Compound; Space group; Method; Result
trigonal Ge2 In3; #164; r²SCAN; volume of the conventional unit cell (Z = 2) 265.6 Å³
monoclinic Au1 Mn1 Te4; #10; r²SCAN; volume of the conventional unit cell (6 atoms) 173.4 Å³
hexagonal Fe1 Te2 Zr6; #189; LAK; "volume of the conventional unit cell (Z = 1) 197.6 Å³; volume per atom 21.96 Å³"
V3CdN; Pm-3m; GGA-PBEsol; volume of the conventional unit cell (Z = 1) 62.25 Å³
triclinic Ca1 Mo1 O3; #2; r²SCAN+U; "volume of the conventional unit cell 130.5 Å³; number of atoms in the cell 10"
cubic perovskite potassium tin iodide; -; PET-OMat-S+D3(BJ) (machine-learned potential); volume of the conventional unit cell (5 atoms) 233.7 Å³
tetragonal Ge1 O2 Pd1; #123; GGA-PBEsol; "volume of the conventional unit cell 48.25 Å³; number of formula units Z 1; volume per atom 12.06 Å³"
Ti8Si5Ge3; P2/m; PET-MAD-S 1.6 (machine-learned potential); "volume of the conventional unit cell 240.3 Å³; number of formula units Z 1"